Computed values

We ran r2SCAN with HSE06 band edges on P on Si's site in Ca2ZrTiSi2O10 (space group P-1) (remark: further charges may be stable) and found that its charge-state transition level (1+/0) referenced to the VBM is 3.85 eV and its charge-state transition level (1+/0) under the CBM is 1.17 eV. When a N_O center in C-type yttrium sesquioxide is calculated with r2SCAN, the charge-state transition level (4+/2+) referenced to the VBM is 0.44 eV, the charge-state transition level (2+/0) referenced to the VBM is 0.91 eV and the charge-state transition level (0/1-) referenced to the VBM is 1.71 eV.